First-principles data

According to DFT (r2SCAN), N_O in glassy O-Sc (40 at.% Sc, balance O) (mean over sites, Fermi level at the valence band's top, against N2 molecules and O2 molecules) (remark: the same calculation in HSE06 failed its lab check; a learned potential made the glass) has a formation energy (charge +1) of 4.25 eV, a formation energy (charge 0) of 5.58 eV and a formation energy (charge -1) of 6.77 eV.